Computed values

| compound | symmetry | theory | cell volume (4 atoms) [Å³] |
|---|---|---|---|
| ScBN2 | P3m1, #156 | PET-MAD-S 1.6 (machine-learned potential) | 41.37 |